Simulation summary

TiCo2Pt (space group Cmmm, orthorhombic) was studied in AM05 (remark: another spin order may be lower), where its total magnetic moment equals 1.80 μB per formula unit. digallium triselenide (space group P3m1, trigonal) was studied in r2SCAN+rVV10, where its net moment per formula unit equals 0.00 μB.